We ran PBEsol on a neutral As_i center in Ga6NP2As3 (C2) (36-atom supercell) and found that its largest atomic shift in the host crystal is 0.950 angstrom. We ran PBEsol on a neutral S interstitial in CoAsS (Pmn21) (24-atom cell) and found that its largest atomic shift in the host crystal is 0.432 angstrom. We ran r2SCAN on a neutral Ga interstitial in Mg2HfGa5 (P-1) (32-atom cell) and found that its largest atomic shift in the host crystal is 1.161 angstrom. When a neutral Vac_O center (site 7 of 8) in CaV4O8 (P1) (26-atom supercell) is calculated with r2SCAN (remark: doubtful: the cells may differ in a second way, such as a distortion that only some of them made, so their differences needn't come from the stated change), the largest atomic shift in the host crystal is 1.346 angstrom.